Compound, Space group, Case, Method, Remark, Highest optical phonon frequency at Γ [cm⁻¹]
PdSrH4, Immm, applied [001]–[100] shear of +1.5%, PET-OMAD-S (machine-learned potential), without LO-TO splitting, 1920
SrZrAs2O8, C2/m, -, r2SCAN, has imaginary modes; without LO-TO splitting, 947
Mn3K2S4, P2/c, -, r2SCAN, without LO-TO splitting, 325
Se5S3, P1, -, r²SCAN+D3(BJ), without LO-TO splitting, 417
Ti3Zn2Ga, P4/mmm, +0.75% biaxial strain in the (001) plane, PET-OMat-S (machine-learned potential), without LO-TO splitting, 248
Sn2AlCuO6, R3, at p = 16 GPa, rigid-ion Morse (force field), without LO-TO splitting, 896
ZnRu4Mn3, R-3m, -, PBEsol, without LO-TO splitting, 254
Ga3LaCaS7, P2_1, -, r2SCAN, without LO-TO splitting, 430